1. MgLaNi2As2 (P-3m1, no. 164): PBEsol+DMFT electronic specific heat coefficient 8.496 mJ/(mol K²)